First-principles data

PBE predicts that Mn₂TaO₆ in #136 has a total spin moment per formula unit of 0.00 μB.
r2SCAN+rVV10 predicts that K₂NiN₂H₂ in #12 has a magnetic moment of 0.00 μB/formula unit.
r2SCAN+rVV10 predicts that Be(HCO3)2 in C2/c has a total magnetic moment of 0.00 μB per formula unit.
WC gives Fe₂CoIr₆ in #162 (remark: another spin order may be lower) a total spin moment per formula unit of 6.25 μB.
r2SCAN predicts that YCo3Ti2N4 in C2/m (remark: the magnetic order is undecided) has a net moment of 4.99 μB/formula unit.
PBE gives Mo₃Sb in #223 a total magnetic moment of 0.00 μB/formula unit.
r2SCAN predicts that NaTlSn2 in C2221 has a total spin moment of 0.00 μB/formula unit.
r2SCAN+rVV10 predicts that MgSb₂Te₄ in #227 has a net magnetic moment of 0.00 μB per formula unit.
r2SCAN+rVV10 gives Ta2ReP in I-42m a total magnetic moment per formula unit of 0.00 μB.
MS0 predicts that Ba2MnMoO6 in Fm-3m (remark: doubtful; other calculations of this phase find no net moment) has a magnetic moment of 1.56 μB per formula unit.
r2SCAN+U predicts that Na8Li9Fe4O16 in P1 has a net moment of 0.00 μB/formula unit.
revPBE gives NbMnPb₂Si₂ in #12 (remark: another spin order may be lower) a magnetic moment of 3.28 μB/formula unit.